Calculated properties

- cubic perovskite TlMgF3: r2SCAN, harmonic ratio of the lowest phonon gap's upper edge to its lower (1 if there is no gap) by r2SCAN 1.14, zero-point energy by r2SCAN 41.7 meV per atom, vibrational entropy at 298 K by r2SCAN 145.5 J/(mol K)